First-principles data

crystal; space group; functional; remark; result
Ca2Ag2BiSb; Pm; r2SCAN+rVV10; -; "unit cell volume 634.6 Å³; number of atoms in the cell 24"
zinc-blende CdS; F-43m; r2SCAN; -; "unit cell volume 203.1 Å³; number of formula units Z 4"
HfSi₂N₄; I4̄2d, #122; GFN1-xTB (tight binding); doubtful: it relaxed to a cell whose proportions differ from the given one's by over 8%; unit cell volume (Z = 4) 323.5 Å³
K₂PbSe₂O₈; R3̄m, #166; PET-OMat-S+D3(BJ) (machine-learned potential); -; "unit cell volume (hexagonal axes) 607.1 Å³; number of formula units Z 3"
MoPt₂Ni₃Si₆; P4mm, #99; SevenNet-l3i5 (machine-learned potential); -; "unit cell volume 158.9 Å³; number of formula units Z 1; volume per atom 13.24 Å³"
fluorite-type MgF₂; -; rev-vdW-DF2; -; unit cell volume (Z = 4) 122.6 Å³
BiPb2TaO6; Pmm2; PBEsol; -; "unit cell volume 167.0 Å³; number of atoms in the cell 10; volume per atom 16.70 Å³"
SnMo2Se5; P1; r2SCAN+rVV10; -; "unit cell volume 1818 Å³; number of atoms in the cell 80; volume per atom 22.72 Å³"
LiAgHgTaTe4; P222; PBEsol; -; unit cell volume (8 atoms) 291.6 Å³
NaVN₂; I4̄2d, #122; PBEsol; -; unit cell volume (Z = 4) 214.7 Å³
AcIn₃; Pm3̄m, #221; r2SCAN+rVV10; -; "unit cell volume (4 atoms) 115.8 Å³; volume per atom 28.96 Å³"
Pb₃S₂Se; Cmcm, #63; r2SCAN; -; unit cell volume (24 atoms) 663.7 Å³
Rh₅Ag; Cmmm, #65; r2SCAN+rVV10; -; "unit cell volume (12 atoms) 169.3 Å³; volume per atom 14.11 Å³"
Cu₄I₃Br; P4̄3m, #215; GFN1-xTB (tight binding); -; unit cell volume (8 atoms) 227.6 Å³
CdHg₄S₅; R3m, #160; PBEsol; -; "unit cell volume (hexagonal axes) 756.8 Å³; number of atoms in the cell 30"
LuOs₂SiC; Cmcm, #63; r2SCAN; -; "unit cell volume 296.4 Å³; number of formula units Z 4"
BaSr₂S₃; P3̄m1, #164; PBEsol; -; "unit cell volume 169.5 Å³; number of atoms in the cell 6"
In6NP2As3; P3m1; N12; -; "unit cell volume 297.7 Å³; number of formula units Z 1; volume per atom 24.80 Å³"
Li3In2; R-3m; optB86b-vdW; -; "unit cell volume (hexagonal axes) 281.8 Å³; number of atoms in the cell 15"
AlAsSe; P2₁/m, #11; MACE-MPA-0+D3(BJ) (machine-learned potential); -; "unit cell volume 153.8 Å³; number of atoms in the cell 6"
Ca₂ZrTiO₆; I4/m, #87; MACE-MPA-0 (machine-learned potential); -; unit cell volume (20 atoms) 251.5 Å³
GaAl₂BP₄; Pm, #6; HSE06; -; "unit cell volume (8 atoms) 144.0 Å³; volume per atom 18.00 Å³"
HfTi2Au; P4/mmm; HISS; -; "unit cell volume 73.55 Å³; number of formula units Z 1"
Li2Sc2PaSe6; C2/m; r2SCAN; -; "unit cell volume 526.9 Å³; number of atoms in the cell 22"